Calculated properties

r2SCAN meta-GGA run on MnPd7Sb2 (I4/mmm) finished: σ_abs/V for a small spherical nanoparticle in water at λ = 400–700 nm = 17 μm²/μm³, σ_abs/V for a small spherical nanoparticle in water at λ = 700–1350 nm = 5.4 μm²/μm³
r2SCAN meta-GGA run on Sr4Al6MoO16 (I-4m2) finished: average Bader charge of Sr = 1.68 e, average Bader charge of Al = 2.57 e, average Bader charge of Mo = 2.66 e, average Bader charge of O = -1.55 e